Computed values

* PbSnZnS3 (I4mm): DFT (r2SCAN) conventional cell volume 285.9 Å³, number of atoms in the cell 12
* Li2Cu2HfSe4 (P222): DFT (PBE) unit cell volume (9 atoms) 204.6 Å³
* Mg2PbMnO6 (R3): PBEsol+U unit-cell volume (hexagonal axes) 325.4 Å³, number of formula units Z 3, volume per atom 10.85 Å³
* CsRb3AuSb (Cmcm): DFT (r2SCAN) unit cell volume 1022 Å³, number of atoms in the cell 24
* Cs2HfI2Br4 (I4/mmm): r²SCAN+rVV10 unit cell volume (18 atoms) 679.7 Å³
* HgZnS2 (I-42d): DFT (PBEsol) volume of the conventional unit cell 353.4 Å³, number of formula units Z 4, volume per atom 22.09 Å³
* NbMnIrNi (Pmm2): MACE-MPA-0 (machine-learned potential) conventional cell volume 57.20 Å³, number of atoms in the cell 4
* Au2InSnBiSb (P-4m2): hybrid DFT (HSE06) unit-cell volume 156.4 Å³, number of atoms in the cell 6
* PtPd2Al (Fmmm): r²SCAN+SOC volume of the conventional unit cell (Z = 8) 467.8 Å³
* PbPtO4 (Cmmm): MACE-MPA-0 (machine-learned potential) unit cell volume 160.5 Å³, number of formula units Z 2
* hafnium ditelluride (HfTe2) (Pa-3): rev-vdW-DF2 volume of the conventional unit cell 353.4 Å³, number of atoms in the cell 12
* Mg6Pd5Au (Cmmm): DFT (r2SCAN) conventional cell volume 383.8 Å³, number of atoms in the cell 24
* Mg3GaN (Pm-3m): HISS volume of the unit cell (Z = 1) 77.26 Å³, volume per atom 15.45 Å³
* Sr2Pt2AlGa3Si2 (C2): SG4 unit-cell volume 385.9 Å³, number of atoms in the cell 20, volume per atom 19.30 Å³
* La2PbGe2 (P4/mbm): DFT (PBEsol) unit cell volume 261.8 Å³, number of atoms in the cell 10
* Ca3NiMnO6 (R-3c): DFT (r2SCAN) unit cell volume (hexagonal axes) 752.4 Å³, number of atoms in the cell 66, volume per atom 11.40 Å³
* lithium calcium borate (LiCaBO3) (Pbca): DFT (r2SCAN) unit cell volume 493.4 Å³, number of formula units Z 8
* Sc2InGa2N5 (C2/m): hybrid DFT (HSE06) unit cell volume 216.1 Å³, number of formula units Z 2, volume per atom 10.80 Å³
* Ta6VC7 (Immm): DFT (r2SCAN) unit cell volume 303.8 Å³, number of formula units Z 2, volume per atom 10.85 Å³
* TiHfNbC3 (I4mm): DFT (r2SCAN) unit cell volume 135.9 Å³, number of atoms in the cell 12
* Cd6Se4TeS (C222): DFT (PBEsol) (remark: doubtful: it relaxed to a cell whose proportions differ from the given one's by over 8%) volume of the conventional unit cell (24 atoms) 685.1 Å³
* Mo2Cr3Ge3C (P63/mcm): DFT (PBE) cell volume V 241.2 Å³, number of formula units Z 2
* CuGa2AsTe2 (I-4m2): r²SCAN+rVV10 unit cell volume 304.9 Å³, number of formula units Z 2, volume per atom 25.41 Å³
* ReSn3S2Se6 (P3m1): r²SCAN+rVV10 conventional cell volume (Z = 1) 291.8 Å³
* Y4RuAg3 (P4/mmm): r²SCAN-L volume of the unit cell 182.8 Å³, number of formula units Z 1
* Cu2HgGeS2Te2 (Fmm2): DFT (PBEsol) unit cell volume (Z = 4) 753.1 Å³
* BaSeP2O8 (C2/m): BLYP+D3 unit cell volume (Z = 2) 341.6 Å³
* TaMo5Pt10 (Immm): DFT (PBEsol) conventional cell volume (Z = 2) 483.5 Å³
* Al4B2N4AsP (Cm): DFT (r2SCAN) unit-cell volume 273.5 Å³, number of formula units Z 2, volume per atom 11.40 Å³
* GeSi3C3Sn (Cm): DFT (PBEsol) unit cell volume (Z = 2) 221.3 Å³
* Co8Ge5Si3 (R3): PET-MAD-S 1.6 (machine-learned potential) unit cell volume (hexagonal axes) 545.5 Å³, number of formula units Z 3, volume per atom 11.36 Å³
* KLaRu2O6 (P4/mmm): SevenNet-0 (machine-learned potential) volume of the conventional unit cell 125.8 Å³, number of atoms in the cell 10